compound & space group & functional & WF [eV] \\
\hline
U$_3$Hf$_5$C$_8$ (001) surface & No. 12 & r²SCAN & 2.40 \\